Calculated properties

Formula & Symmetry & Method & Result \\
\hline
LuRhIn5 & P4/mmm & r2SCAN & Lu-5d N(E$_{F}$) per eV per Lu atom 0.42; Lu-4f N(E$_{F}$) per eV per Lu atom 0.002; Rh-4d N(E$_{F}$) per eV per Rh atom 0.35; In-5s N(E$_{F}$) per eV per In atom 0.051; In-5p N(E$_{F}$) per eV per In atom 0.21 \\
IrY$_{3}$Si$_{2}$ & No. 62 & r2SCAN & Y-4d N(E$_{F}$) per eV per Y atom 0.52; Ir-5d N(E$_{F}$) per eV per Ir atom 0.40; Si-3p N(E$_{F}$) per eV per Si atom 0.33 \\
Y$_{6}$GeS$_{5}$ & No. 12 & r2SCAN & Y-4d N(E$_{F}$) per eV per Y atom 0.58; Ge-4s N(E$_{F}$) per eV per Ge atom 0.003; Ge-4p N(E$_{F}$) per eV per Ge atom 0.14; S-3p N(E$_{F}$) per eV per S atom 0.065 \\
In$_{2}$PtRh & No. 123 & r2SCAN & Rh-4d N(E$_{F}$) per eV per Rh atom 0.54; Pt-5d N(E$_{F}$) per eV per Pt atom 0.23; In-5s N(E$_{F}$) per eV per In atom 0.032; In-5p N(E$_{F}$) per eV per In atom 0.21 \\